DFT results

MACE-MPA-0 (machine-learned potential) predicts that cubic CaCoO3 has a volume of the unit cell (Z = 1) of 54.66 Å³.
r²SCAN predicts that Y3HfSn8 in P-1 has a unit-cell volume of 607.0 Å³ and a number of formula units Z of 2.
PET-OMAD-S (machine-learned potential) gives NiOsAl2 in P4/mmm a unit-cell volume (4 atoms) of 50.58 Å³.
GGA-PBEsol predicts that Mg2NH in R-3m has a conventional cell volume (hexagonal axes) of 132.2 Å³, a number of formula units Z of 3 and a volume per atom of 11.02 Å³.
GGA-PBEsol predicts that O3-NaCoO2 in R-3m has a unit cell volume (hexagonal axes, Z = 3) of 111.1 Å³.
GGA-PBEsol gives Pt2ReGa in Fm-3m a volume of the unit cell (16 atoms) of 240.4 Å³.
r²SCAN gives LiNiBeSi in I4/mmm a volume of the unit cell of 162.2 Å³ and a number of atoms in the cell of 16.
GGA-PBEsol gives AgAl6 in I4/mmm a unit cell volume (14 atoms) of 226.8 Å³ and a volume per atom of 16.20 Å³.